DFT results

Calculations on the orthorhombic Hf₃AlN (010)/tetragonal Ba₂TiSi₂O₈ (100) interface with r²SCAN+rVV10 (remark: this method failed a lab check: work of separation) yield a work of separation per unit area of 1.78 J/m2.
With r²SCAN+rVV10, we obtain for R-3m PtTe(0001) on Pbcn W2C(101) a work of separation per unit area of 2.24 J/m2, a shortest film–substrate distance of 2.65 Å and a contact potential difference (CPD) of 0.541 eV.
Calculations on the monoclinic CuAl (001)/cubic TiC (100) interface with r²SCAN+rVV10 yield a work of separation per unit area of 2.41 J/m2, a shortest film–substrate distance of 1.91 Å and a contact potential difference (CPD) of -0.129 eV.
With r²SCAN+rVV10, we obtain for Rh(001) on TiSi(210) (FeB structure) (remark: this method failed its lab check) an interface separation energy of 5.06 J/m2, a Wad (capped at 2γ_metal) of 5.06 J/m2 and a Young contact angle θY of 50 deg.
Calculations on Bi(0001) on SnO2-ended BaSnO3(001) (cubic perovskite structure) with r²SCAN+rVV10 (remark: this method failed a lab check: a work of adhesion's change between two substrates) yield an interface separation energy of 0.740 J/m2 and a Young contact angle θY of 0 deg.
With r²SCAN+rVV10, we obtain for CoAl(110) on HfO2(110) (polar orthorhombic hafnia structure) (remark: this method failed a lab check: a work of adhesion's change between two substrates) an interface separation energy of 1.95 J/m2, a Wad (capped at 2γ_metal) of 1.95 J/m2 and a Young contact angle θY of 106 deg.
Calculations on the cubic Rb₂O (110)/cubic InSb (110) interface with r²SCAN+rVV10 yield a work of separation per unit area of 0.963 J/m2, a shortest film–substrate distance of 2.13 Å and an interfacial dipole shift of -3.52 eV.
With r²SCAN+rVV10, we obtain for the cubic PbTiO₃ (110)/tetragonal CuInS₂ (110) interface a work of separation per unit area of 1.22 J/m2, a shortest film–substrate distance of 2.20 Å and an interfacial dipole shift of -1.17 eV.
Calculations on Pca21 HfO2(110) on Pnma YFeO3(100) with r²SCAN+rVV10 yield a work of separation per unit area of 2.41 J/m2, a shortest film–substrate distance of 1.98 Å and an interfacial dipole shift of 0.00 eV.
With r²SCAN+rVV10, we obtain for the α-SrTa₂O₆ (100)/rhombohedral LaAlO₃ (101̄4) interface a work of separation per unit area of 3.14 J/m2, a shortest film–substrate distance of 1.93 Å and an interfacial dipole shift of -0.70 eV.
With r²SCAN+rVV10, we obtain for the tetragonal AcOCl (001)/tetragonal CdZnTe₂ (001) [zincblende (100)] interface a work of separation per unit area of 0.55 J/m2, a shortest film–substrate distance of 2.58 Å and an interfacial dipole shift of -0.42 eV.
With r²SCAN+rVV10, we obtain for the cubic BaZrO₃ (100)/cubic InP (100) interface, lattice match 2 a work of separation per unit area of 1.19 J/m2, a shortest film–substrate distance of 2.13 Å and an interfacial dipole shift of -0.562 eV.
Calculations on Im-3m V(100) on I4/mmm Ba2ZrO4(001) with r²SCAN+rVV10 (remark: this method failed a lab check: work of separation) yield a work of separation per unit area of 1.50 J/m2.
Calculations on P63/m Ba4Ta2O9(10-12) on I41/amd ZrSiO4(100) with r²SCAN+rVV10 yield a work of separation per unit area of 0.77 J/m2, a shortest film–substrate distance of 1.94 Å and an interfacial dipole shift of -1.17 eV.
With r²SCAN+rVV10, we obtain for the AlB2-type ThNi₂ (101̄1)/γ′-Cu₃Al (021) interface a work of separation per unit area of 2.97 J/m2, a shortest film–substrate distance of 2.40 Å and a contact potential difference (CPD) of -1.29 eV.
With r²SCAN+rVV10, we obtain for P42/n Ag4SiO4(111) on I23 Bi12GeO20(110) a work of separation per unit area of 0.87 J/m2, a shortest film–substrate distance of 2.19 Å and an interfacial dipole shift of 1.09 eV.
With r²SCAN+rVV10, we obtain for the monoclinic Lu₂SiO₅ (111̄)/tetragonal SrS₂ (100) interface a work of separation per unit area of 1.19 J/m2, a shortest film–substrate distance of 2.40 Å and an interfacial dipole shift of -0.856 eV.
With r²SCAN+rVV10, we obtain for the SiC (110) (F4̄3m)/cubic BAs (110) interface a work of separation per unit area of 2.41 J/m2, a shortest film–substrate distance of 1.55 Å and an interfacial dipole shift of 0.01 eV.
With r²SCAN+rVV10, we obtain for the fcc Ag (100)/tetragonal Sr₂TiO₄ (001) interface (remark: this method failed a lab check: work of separation) a work of separation per unit area of 0.700 J/m2.
Calculations on the rhombohedral Ni₃S₂ (011̄2)/tetragonal CuAlS₂ (101) interface with r²SCAN+rVV10 (remark: this method failed a lab check: work of separation) yield a work of separation per unit area of 0.767 J/m2.
Calculations on the trigonal Ni₂In₃ (0001)/orthorhombic Sb₂S₃ (100) interface with r²SCAN+rVV10 (remark: this method failed a lab check: work of separation) yield a work of separation per unit area of 0.95 J/m2.
Calculations on the cubic ZnGa₂O₄ (100)/cubic SrZrO₃ (100) interface with r²SCAN+rVV10 yield a work of separation per unit area of 2.07 J/m2, a shortest film–substrate distance of 1.88 Å and an interfacial dipole shift of 2.12 eV.
Calculations on the cubic CsCl (110)/half-Heusler ThNiSn (110) interface with r²SCAN+rVV10 yield a work of separation per unit area of 0.512 J/m2, a shortest film–substrate distance of 2.53 Å and an interfacial dipole shift of -2.50 eV.
With r²SCAN+rVV10, we obtain for the hexagonal Ti (0001)/monoclinic CuAl (001) interface a work of separation per unit area of 3.62 J/m2, a shortest film–substrate distance of 2.59 Å and a contact potential difference (CPD) of 0.61 eV.